HSE06 run on AlGaZnAs2S (P3m1, No. 156) finished: unit cell volume = 132.2 Å³, number of atoms in the cell = 6
MACE-MPA-0 (machine-learned potential) run on Zr4CO (P2/m, No. 10) finished: cell volume V = 98.71 Å³, number of formula units Z = 1
SOGGA run on CaSn2Se3 (Immm) finished: unit cell volume = 311.7 Å³, number of formula units Z = 2, volume per atom = 25.97 Å³
HSE06 run on InTi2Hf (P4/mmm, No. 123) finished: volume of the unit cell (4 atoms) = 76.29 Å³